Computed values

| Compound | Space group | Functional | Result |
|---|---|---|---|
| CaSc2Te4 | Imma | r2SCAN+rVV10 | unit cell volume (28 atoms) 866.6 Å³ |
| Au6InSb | Pmm2 | DFT-r2SCAN | unit-cell volume 152.1 Å³; number of formula units Z 1; volume per atom 19.01 Å³ |